Within DFT-r2SCAN, Mg2PdZnGa [P21/m] is found to have a hull distance of 59 meV/atom, an E_coh of 2.75 eV per atom, a Fermi-level density of states of 0.25 per eV per atom, a bare Sommerfeld coefficient of 3.00 mJ/(mol K²) and a density of 5.68 g cm⁻³.
CeAlGeO [P4/nmm] was studied in DFT-r2SCAN, where its hull distance equals 52 meV/atom, its E_coh equals 5.40 eV per atom, its Fermi-level density of states equals 0.27 per eV per atom, its bare Sommerfeld coefficient equals 2.56 mJ/(mol K²) and its density equals 5.63 g cm⁻³.
Within DFT-r2SCAN, Li4MgPt2In [P-4m2] is found to have a hull distance of 6 meV/atom, an E_coh of 3.31 eV per atom, a Fermi-level density of states of 0.31 per eV per atom, a bare Sommerfeld coefficient of 5.92 mJ/(mol K²), a density of 7.45 g cm⁻³ and a heat of formation with spin-orbit effects included of -0.565 eV per atom.
Within DFT-r2SCAN, SrPtAgGa2 [P4/nmm] is found to have a hull distance of 10 meV/atom, an E_coh of 3.87 eV per atom, a Fermi-level density of states of 0.48 per eV per atom, a bare Sommerfeld coefficient of 5.70 mJ/(mol K²), a density of 8.48 g cm⁻³ and a heat of formation with spin-orbit effects included of -0.652 eV per atom.
Cs2Bi3 [No. 69] was studied in r²SCAN+rVV10, where its hull distance equals 18 meV/atom, its E_coh equals 2.27 eV per atom, its Fermi-level density of states equals 0.05 per eV per atom, its bare Sommerfeld coefficient equals 0.60 mJ/(mol K²), its density equals 6.41 g cm⁻³ and its heat of formation with spin-orbit effects included equals -0.465 eV per atom.
V2PtN [No. 166] was studied in DFT-r2SCAN, where its hull distance equals 90 meV/atom, its E_coh equals 5.88 eV per atom, its Fermi-level density of states equals 0.62 per eV per atom, its bare Sommerfeld coefficient equals 5.88 mJ/(mol K²), its density equals 11.08 g cm⁻³ and its heat of formation with spin-orbit effects included equals -0.924 eV per atom.
CuAl [Cm] was studied in DFT-r2SCAN, where its hull distance equals 102 meV/atom, its E_coh equals 3.88 eV per atom, its Fermi-level density of states equals 0.23 per eV per atom, its bare Sommerfeld coefficient equals 1.06 mJ/(mol K²) and its density equals 5.70 g cm⁻³. Experimentally, CuAl (η, C2/m) has a density of 5.31 g/cm³.
Ca2Au9Sn [No. 166] was studied in DFT-r2SCAN, where its hull distance equals 101 meV/atom, its E_coh equals 3.54 eV per atom, its Fermi-level density of states equals 0.28 per eV per atom, its bare Sommerfeld coefficient equals 7.9 mJ/(mol K²), its density equals 13.11 g cm⁻³ and its heat of formation with spin-orbit effects included equals -0.360 eV per atom.
Within DFT-r2SCAN, MgZr6Zn23 [No. 225] is found to have a hull distance of 0.0 meV/atom, an E_coh of 2.61 eV per atom, a Fermi-level density of states of 0.25 per eV per atom, a bare Sommerfeld coefficient of 18.0 mJ/(mol K²) and a density of 7.28 g cm⁻³.
Within DFT-r2SCAN, Sr2AgGa4Ge3 [No. 115] is found to have a hull distance of 71 meV/atom, an E_coh of 3.30 eV per atom, a Fermi-level density of states of 0.30 per eV per atom, a bare Sommerfeld coefficient of 7.1 mJ/(mol K²) and a density of 5.96 g cm⁻³.
TiZn6Al [No. 65] was studied in DFT-r2SCAN, where its hull distance equals 106 meV/atom, its E_coh equals 2.21 eV per atom, its Fermi-level density of states equals 0.28 per eV per atom, its bare Sommerfeld coefficient equals 5.28 mJ/(mol K²) and its density equals 6.58 g cm⁻³.
CaMgGa [No. 62] was studied in DFT-r2SCAN, where its hull distance equals 0.0 meV/atom, its E_coh equals 2.60 eV per atom, its Fermi-level density of states equals 0.64 per eV per atom, its bare Sommerfeld coefficient equals 4.56 mJ/(mol K²) and its density equals 3.05 g cm⁻³.
Within DFT-r2SCAN, NiIrB [No. 216] is found to have a hull distance of 2 meV/atom, an E_coh of 6.23 eV per atom, a Fermi-level density of states of 0.59 per eV per atom, a bare Sommerfeld coefficient of 4.20 mJ/(mol K²), a density of 13.38 g cm⁻³ and a heat of formation with spin-orbit effects included of -0.232 eV per atom.
Within DFT-r2SCAN, YAu9Zn3 [No. 12] is found to have a hull distance of 13 meV/atom, an E_coh of 3.37 eV per atom, a Fermi-level density of states of 0.32 per eV per atom, a bare Sommerfeld coefficient of 9.9 mJ/(mol K²), a density of 14.81 g cm⁻³ and a heat of formation with spin-orbit effects included of -0.350 eV per atom.
Ca8Mg2Ir [No. 12] was studied in DFT-r2SCAN, where its hull distance equals 62 meV/atom, its E_coh equals 2.58 eV per atom, its Fermi-level density of states equals 0.89 per eV per atom, its bare Sommerfeld coefficient equals 23.1 mJ/(mol K²), its density equals 2.52 g cm⁻³ and its heat of formation with spin-orbit effects included equals -0.095 eV per atom.
PbCePuO2 [No. 107] was studied in DFT-r2SCAN, where its hull distance equals 1 meV/atom, its E_coh equals 5.74 eV per atom, its Fermi-level density of states equals 0.92 per eV per atom, its bare Sommerfeld coefficient equals 10.80 mJ/(mol K²), its density equals 9.62 g cm⁻³ and its heat of formation with spin-orbit effects included equals -2.624 eV per atom.
LaIrSn [Pnma] was studied in DFT-r2SCAN, where its hull distance equals 15 meV/atom, its E_coh equals 5.64 eV per atom, its Fermi-level density of states equals 0.53 per eV per atom, its bare Sommerfeld coefficient equals 3.75 mJ/(mol K²), its density equals 10.71 g cm⁻³ and its heat of formation with spin-orbit effects included equals -0.856 eV per atom.
Within DFT-r2SCAN, Ti4CuC3 [No. 194] is found to have a hull distance of 83 meV/atom, an E_coh of 6.43 eV per atom, a Fermi-level density of states of 0.47 per eV per atom, a bare Sommerfeld coefficient of 8.96 mJ/(mol K²) and a density of 5.24 g cm⁻³.
Within DFT-r2SCAN, ZrNi5Si [P4/mmm] is found to have a hull distance of 112 meV/atom, an E_coh of 5.20 eV per atom, a Fermi-level density of states of 0.28 per eV per atom, a bare Sommerfeld coefficient of 4.55 mJ/(mol K²) and a density of 7.80 g cm⁻³.
ScHfFeCo [No. 99] was studied in DFT-r2SCAN, where its hull distance equals 93 meV/atom, its E_coh equals 5.14 eV per atom, its Fermi-level density of states equals 0.24 per eV per atom, its bare Sommerfeld coefficient equals 2.28 mJ/(mol K²), its density equals 9.14 g cm⁻³ and its heat of formation with spin-orbit effects included equals -0.203 eV per atom.
Within DFT-r2SCAN, Ti3NbAl2N2 [P3m1] is found to have a hull distance of 62 meV/atom, an E_coh of 5.84 eV per atom, a Fermi-level density of states of 0.44 per eV per atom, a bare Sommerfeld coefficient of 8.32 mJ/(mol K²) and a density of 4.96 g cm⁻³.
Within DFT-r2SCAN, La2Ge [No. 189] is found to have a hull distance of 24 meV/atom, an E_coh of 4.66 eV per atom, a Fermi-level density of states of 0.70 per eV per atom, a bare Sommerfeld coefficient of 4.92 mJ/(mol K²) and a density of 6.30 g cm⁻³.
TiNbAl2 [No. 123] was studied in DFT-r2SCAN, where its hull distance equals 0.0 meV/atom, its E_coh equals 5.00 eV per atom, its Fermi-level density of states equals 0.52 per eV per atom, its bare Sommerfeld coefficient equals 4.92 mJ/(mol K²) and its density equals 4.97 g cm⁻³.
TiVIr2 [P4/mmm] was studied in DFT-r2SCAN, where its hull distance equals 51 meV/atom, its E_coh equals 6.64 eV per atom, its Fermi-level density of states equals 0.70 per eV per atom, its bare Sommerfeld coefficient equals 6.64 mJ/(mol K²), its density equals 13.95 g cm⁻³ and its heat of formation with spin-orbit effects included equals -0.739 eV per atom.